DFT-r2SCAN gives Ba<sub>2</sub>CdO<sub>6</sub>Ru [C2/m] a Ru local moment of 1.08 Bohr magnetons. DFT-r2SCAN predicts that CuEuP [P6<sub>3</sub>/mmc] has a Eu local moment of 6.79 Bohr magnetons and a P local moment of -0.06 Bohr magnetons. DFT-r2SCAN gives CrPt<sub>6</sub>Ta [P4/mmm] a Ta local moment of 0.07 Bohr magnetons and a Cr local moment of 3.46 Bohr magnetons. DFT-r2SCAN gives AgAl<sub>3</sub>Zr<sub>2</sub> [R-3m] a Zr local moment of 0.50 Bohr magnetons. DFT-r2SCAN predicts that AlMn<sub>2</sub>W [Fm-3m] has a Mn local moment of 3.23 Bohr magnetons, a W local moment of -0.94 Bohr magnetons and an Al local moment of -0.05 Bohr magnetons. DFT-r2SCAN gives NbMnSn4 [P6222] a Nb local moment of -0.07 Bohr magnetons and a Mn local moment of 3.72 Bohr magnetons. DFT-r2SCAN predicts that CeNi4PdH7 [F-43m] has a Ce local moment of 0.93 Bohr magnetons. r2SCAN+U gives NiO<sub>4</sub>Rh [Cmmm] a Ni local moment of 1.15 Bohr magnetons and a Rh local moment of -0.40 Bohr magnetons. r2SCAN+U predicts that GeMnO<sub>6</sub>Rh [P4<sub>2</sub>nm] has a Mn local moment of 2.61 Bohr magnetons and a Rh local moment of -0.48 Bohr magnetons. DFT-r2SCAN gives CoFe<sub>4</sub>RhSi<sub>2</sub> [P-4m2] a Co local moment of 1.31 Bohr magnetons, a Rh local moment of 0.28 Bohr magnetons and a Si local moment of -0.06 Bohr magnetons. DFT-r2SCAN gives GaMn<sub>6</sub>N<sub>2</sub>Ni [Fm-3m] a Mn local moment of 3.07 Bohr magnetons, a Ni local moment of 0.82 Bohr magnetons, a Ga local moment of -0.24 Bohr magnetons and a N local moment of -0.05 Bohr magnetons. r2SCAN+U+rVV10 predicts that Cl<sub>6</sub>CrSr<sub>2</sub> [P2<sub>1</sub>/c] has a Cr local moment of 3.42 Bohr magnetons. DFT-r2SCAN predicts that AlBa<sub>2</sub>Si [P2<sub>1</sub>/m] has an Al local moment of 0.09 Bohr magnetons. r2SCAN+U gives Cu<sub>2</sub>EuF<sub>8</sub>Li [I422] a Eu local moment of 5.92 Bohr magnetons, a Cu local moment of 0.79 Bohr magnetons and a F local moment of 0.04 Bohr magnetons. DFT-r2SCAN predicts that CaCm(PO<sub>4</sub>)<sub>2</sub> [P-1] has a site-projected magnetic moment of curium of 6.30 Bohr magnetons. DFT-r2SCAN predicts that Sc2Fe3Ru [P63/mmc] has a Sc local moment of -0.56 Bohr magnetons, a Fe local moment of 2.65 Bohr magnetons and a Ru local moment of 0.60 Bohr magnetons. DFT-r2SCAN gives MnPd<sub>6</sub>Rh [C2/m] a Rh local moment of 1.18 Bohr magnetons. DFT-r2SCAN gives Ba<sub>4</sub>InSi [P-1] an In local moment of -0.16 Bohr magnetons. DFT-r2SCAN gives YbAgMo2O8 [I-4] an Ag local moment of 0.05 Bohr magnetons and an Yb local moment of 0.87 Bohr magnetons. r2SCAN+rVV10 predicts that Br<sub>6</sub>LiNa<sub>2</sub>Pu [R3] has a Pu local moment of 4.79 Bohr magnetons. DFT-r2SCAN gives InO<sub>6</sub>RhSr<sub>2</sub> [Fm-3m] a Rh local moment of 0.92 Bohr magnetons and an O local moment of 0.13 Bohr magnetons.